Calculated properties

CsKPdS2 (Imm2) by r²SCAN+rVV10 => hole effective mass along a 0.96 m_e, m_h* along b 1.1 m_e, hole effective mass along c 3.1 m_e
RuCuP (Pmn2_1) by r²SCAN => average interband dielectric loss factor ε″ over the 800–2500 nm band 36
C4H8N10O2 (P-1) by r²SCAN+rVV10 => E_form -0.08 eV/atom
amorphous Ta54Si30Al8La8 oxide by r²SCAN+rVV10 (remark: a learned potential made the glass; this method failed its lab check; its conductivities tend to be low) => Allen–Feldman thermal conductivity κ_AF at room temperature 0.606 W m⁻¹ K⁻¹, D_th at room temperature 0.307 mm²/s
Cm5Tc2O12 (C2/m) by r²SCAN => technetium electric field gradient (V_zz) 9.78 ×10²¹ V/m², η of the EFG at Tc 0.71, Tc NQCC (absolute value) 30.5 MHz, highest-frequency Tc NQR line 4.87 MHz
PdAs4 (P21/c) by r²SCAN (remark: metallic, and in good metals electrons carry most of the heat) => ratio of bulk modulus to shear modulus 2.40, longitudinal wave velocity 4.32 km s⁻¹, transverse wave speed c_T 2.24 km s⁻¹, mean sound speed 2.51 km s⁻¹, Θ_D 273 K, minimal lattice thermal conductivity (k_min) 0.66 W m⁻¹ K⁻¹
PtFe2CoNi (P4mm) by PET-OMat-S (machine-learned potential) => mean atomic volume 12.3 Å3/atom
Rb2K3AgP2 (P6_3/mmc) by r²SCAN+rVV10 => calculated direct band gap 0.84 eV
Ba2CrS4 (Pnma) by r²SCAN+rVV10 => minimum chromium–sulfur bond distance d_min 2.14 Å, minimum barium–sulfur bond distance d_min 3.13 Å
Sc4BiS2 (Pnma) by DFT-LDA => shear modulus of elasticity 47 GPa, Young's modulus 121 GPa
LiNbO3-type MgSnO3 by r²SCAN => wavenumber ν̃ of the most intense IR line 433 cm-1, integrated intensity of the strongest infrared absorption band 688 km/mol, total IR intensity 3421 km/mol, max. polar LO freq. 728 cm-1
Ti2Sn3C5 (P3m1) by PET-MAD-S 1.6 (machine-learned potential) => bulk modulus B 141 GPa